With r²SCAN+rVV10, we obtain for platinum ditelluride (P6_3mc, no. 186) an imaginary part of the dielectric constant due to interband transitions at 0.5 eV of 10, an imaginary part of the dielectric constant due to interband transitions at 0.75 eV of 22, an imaginary part of the dielectric constant due to interband transitions at 1 eV of 28, an imaginary part of the dielectric constant due to interband transitions at 1.25 eV of 25, an imaginary part of the dielectric constant due to interband transitions at 1.5 eV of 32 and an imaginary part of the dielectric constant due to interband transitions at 2 eV of 23.
Calculations on Al3AuCo2Zr3 (P-62m, no. 189) with r²SCAN yield an imaginary part of the dielectric constant due to interband transitions at 0.5 eV of 13, an imaginary part of the dielectric constant due to interband transitions at 0.75 eV of 22, an imaginary part of the dielectric constant due to interband transitions at 1 eV of 39, an imaginary part of the dielectric constant due to interband transitions at 1.25 eV of 35, an imaginary part of the dielectric constant due to interband transitions at 1.5 eV of 34 and an imaginary part of the dielectric constant due to interband transitions at 2 eV of 29.
With r²SCAN+rVV10, we obtain for La4GeAsS2 (P2/m, no. 10) an imaginary part of the dielectric constant due to interband transitions at 0.5 eV of 2.1, an imaginary part of the dielectric constant due to interband transitions at 0.75 eV of 1.9, an imaginary part of the dielectric constant due to interband transitions at 1 eV of 4.0, an imaginary part of the dielectric constant due to interband transitions at 1.25 eV of 7.0, an imaginary part of the dielectric constant due to interband transitions at 1.5 eV of 7.5 and an imaginary part of the dielectric constant due to interband transitions at 2 eV of 5.8.
Calculations on ScTaSn (P4/nmm) with r²SCAN yield an imaginary part of the dielectric constant due to interband transitions at 3 eV of 13 and an imaginary part of the dielectric constant due to interband transitions at 5 eV of 9.0.
With r²SCAN, we obtain for CaLaNi8B2 (P6/mmm) an imaginary part of the dielectric constant due to interband transitions at 3 eV of 11 and an imaginary part of the dielectric constant due to interband transitions at 5 eV of 7.6.
With r²SCAN, we obtain for In2IrSc (Cmcm, no. 63) an imaginary part of the dielectric constant due to interband transitions at 0.5 eV of 46, an imaginary part of the dielectric constant due to interband transitions at 0.75 eV of 28, an imaginary part of the dielectric constant due to interband transitions at 1 eV of 17, an imaginary part of the dielectric constant due to interband transitions at 1.25 eV of 15, an imaginary part of the dielectric constant due to interband transitions at 1.5 eV of 19 and an imaginary part of the dielectric constant due to interband transitions at 2 eV of 21.
With r²SCAN, we obtain for SnGaRh2Ca (P4/nmm, no. 129) an imaginary part of the dielectric constant due to interband transitions at 3 eV of 7.4 and an imaginary part of the dielectric constant due to interband transitions at 5 eV of 5.1.
With r²SCAN+rVV10, we obtain for GeBSe4 (I4_1/a, no. 88) an imaginary part of the dielectric constant due to interband transitions at 0.5 eV of 3.7, an imaginary part of the dielectric constant due to interband transitions at 0.75 eV of 0.89, an imaginary part of the dielectric constant due to interband transitions at 1 eV of 0.45, an imaginary part of the dielectric constant due to interband transitions at 1.25 eV of 0.48, an imaginary part of the dielectric constant due to interband transitions at 1.5 eV of 0.77 and an imaginary part of the dielectric constant due to interband transitions at 2 eV of 1.3.
With r²SCAN, we obtain for HfNiBaS3 (Cmcm, no. 63) an imaginary part of the dielectric constant due to interband transitions at 3 eV of 5.7 and an imaginary part of the dielectric constant due to interband transitions at 5 eV of 4.9.
With r²SCAN, we obtain for Sn2AgLa2 (P4/mbm, no. 127) an imaginary part of the dielectric constant due to interband transitions at 0.5 eV of 34, an imaginary part of the dielectric constant due to interband transitions at 0.75 eV of 21, an imaginary part of the dielectric constant due to interband transitions at 1 eV of 20, an imaginary part of the dielectric constant due to interband transitions at 1.25 eV of 17, an imaginary part of the dielectric constant due to interband transitions at 1.5 eV of 18 and an imaginary part of the dielectric constant due to interband transitions at 2 eV of 18.
Calculations on Al3Zn2Ag6 (R-3m, no. 166) with r²SCAN yield an imaginary part of the dielectric constant due to interband transitions at 0.5 eV of 128, an imaginary part of the dielectric constant due to interband transitions at 0.75 eV of 89, an imaginary part of the dielectric constant due to interband transitions at 1 eV of 67, an imaginary part of the dielectric constant due to interband transitions at 1.25 eV of 34, an imaginary part of the dielectric constant due to interband transitions at 1.5 eV of 25 and an imaginary part of the dielectric constant due to interband transitions at 2 eV of 16.
Calculations on Sr3Ni4In4 (I-43m) with r²SCAN yield an imaginary part of the dielectric constant due to interband transitions at 0.5 eV of 121, an imaginary part of the dielectric constant due to interband transitions at 0.75 eV of 53, an imaginary part of the dielectric constant due to interband transitions at 1 eV of 23, an imaginary part of the dielectric constant due to interband transitions at 1.25 eV of 17, an imaginary part of the dielectric constant due to interband transitions at 1.5 eV of 16 and an imaginary part of the dielectric constant due to interband transitions at 2 eV of 15.